Calculated properties

orthorhombic Cr3RuIr4 in Pmma
functional: r²SCAN
magnetic moment per formula unit: 0.00 μB

Hf2MnAl in P4/mmm
functional: r²SCAN
total magnetic moment: 0.00 μB per formula unit